Computed values

When Sn replacing vanadium in Mg3V2O8 (magnesium orthovanadate) (No. 64) is calculated with the study of a defect (r2SCAN, against HSE06's band edges, with one trapped carrier's self-interaction removed), the defect's formation energy in mid-gap, under the growth that favours it is 1.70 eV. We ran the study of a defect (r2SCAN+rVV10, against HSE06's band edges) on a C interstitial in AgZnInSe3 (No. 8) and found that its defect's formation energy in mid-gap, under the growth that favours it is 4.24 eV and its interstitial's formation energy in mid-gap, from its element is 4.24 eV. When an O monovacancy in Lu3TaO7 (No. 20) is calculated with the study of a defect (r2SCAN, against HSE06's band edges), the defect's formation energy in mid-gap, under the growth that favours it is -0.93 eV. We ran the study of a defect (r2SCAN, against HSE06's band edges) on N replacing S in ordered Mg0.75Cd0.25S (No. 215) and found that its defect's formation energy in mid-gap, under the growth that favours it is 2.61 eV.